At the r2SCAN+U level, NiMnP2O7 in No. 5 shows a volume of the unit cell (22 atoms) of 240.9 Å³.
According to SevenNet-0 (machine-learned potential), InAlO3 in No. 160 has a volume of the unit cell (hexagonal axes) of 168.9 Å³ and a number of atoms in the cell of 15.
According to r2SCAN, V3RhN in No. 221 has a volume of the unit cell (Z = 1) of 59.35 Å³.
According to HSE06, FeRuPd6Ni4 in No. 12 has a volume of the unit cell (24 atoms) of 333.0 Å³.
According to r2SCAN, Mg2Sc2Zr in No. 69 has a volume of the unit cell (Z = 4) of 469.7 Å³.
At the PBEsol level, RhCuAl4 in P4/mmm shows a volume of the unit cell of 98.10 Å³, a number of atoms in the cell of 6 and a volume per atom of 16.35 Å³.
According to AM05, calcite-type VBO3 has a volume of the unit cell (hexagonal axes) of 263.4 Å³ and a number of atoms in the cell of 30.
At the SCAN level, c-Si shows a volume of the unit cell of 160.4 Å³ and a number of atoms in the cell of 8.
At the PET-OMat-S (machine-learned potential) level, LaY in R3m shows a volume of the unit cell (hexagonal axes, Z = 9) of 625.7 Å³ and a volume per atom of 34.76 Å³.
At the r2SCAN level, Rh3Co4Ag in No. 8 (remark: doubtful) shows a volume of the unit cell (16 atoms) of 207.2 Å³.
At the PBEsol level, tetragonal PbTiO3 in P4mm shows a volume of the unit cell of 63.55 Å³, a number of formula units Z of 1 and a volume per atom of 12.71 Å³.
At the PBEsol level, TaSnS2 in No. 194 shows a volume of the unit cell (8 atoms) of 162.9 Å³.
At the MACE-MPA-0 (machine-learned potential) level, Au2SrSnCl6 in No. 148 (remark: doubtful: it relaxed to a cell whose proportions differ from the given one's by over 8%) shows a volume of the unit cell (hexagonal axes, 30 atoms) of 940.2 Å³.
At the PBEsol+D3(BJ) level, Al2PBi in I-42d shows a volume of the unit cell of 395.1 Å³, a number of formula units Z of 4 and a volume per atom of 24.69 Å³.
According to r2SCAN, CaMgAg5 in No. 119 has a volume of the unit cell of 276.8 Å³ and a number of formula units Z of 2.
At the rVV10 level, ordered MoS1.5Se0.5 in No. 26 shows a volume of the unit cell of 231.0 Å³, a number of atoms in the cell of 12 and a volume per atom of 19.25 Å³.
At the PBE+D3 level, AlGaAs2 in P4/mmm shows a volume of the unit cell of 75.20 Å³ and a number of formula units Z of 1.
According to PET-MAD-S 1.6+D3(BJ) (machine-learned potential), FeN3O3Br in No. 186 has a volume of the unit cell of 275.1 Å³, a number of formula units Z of 2 and a volume per atom of 17.19 Å³.
According to PBEsol, ordered Ta0.5Nb0.5C in No. 174 has a volume of the unit cell (12 atoms) of 143.2 Å³.
According to r2SCAN, La2BiV2O8(PO4) in No. 15 has a volume of the unit cell (Z = 4) of 928.8 Å³.
At the PET-OMAD-S (machine-learned potential) level, Sn6TeS2Se3 in No. 8 shows a volume of the unit cell of 647.8 Å³ and a number of formula units Z of 2.
According to MACE-MPA-0 (machine-learned potential), Sr3ZnMg3Si2 in No. 189 has a volume of the unit cell of 233.8 Å³ and a number of formula units Z of 1.
According to AM05, V3Ge in No. 123 has a volume of the unit cell (Z = 1) of 52.00 Å³.
At the r2SCAN+rVV10 level, TlSe3Cl in No. 13 shows a volume of the unit cell (Z = 2) of 288.1 Å³.